Within DFT (r2SCAN), Zr3TiN4 (space group R-3m) is found to have a phonon entropy at 50 K of 4.8 J/(mol K), a phonon entropy at 100 K of 30.4 J/(mol K), a phonon entropy at 200 K of 93.6 J/(mol K), a phonon entropy at 298 K of 149.6 J/(mol K), a phonon entropy at 600 K of 272.0 J/(mol K) and a phonon entropy at 1000 K of 369.6 J/(mol K).

Within DFT (r2SCAN), strontium gallium tantalate (Sr2GaTaO6) (space group I4/m) is found to have a phonon entropy at 50 K of 15 J/(mol K), a phonon entropy at 100 K of 60 J/(mol K), a phonon entropy at 200 K of 151 J/(mol K), a phonon entropy at 298 K of 224 J/(mol K), a phonon entropy at 600 K of 377 J/(mol K) and a phonon entropy at 1000 K of 499 J/(mol K).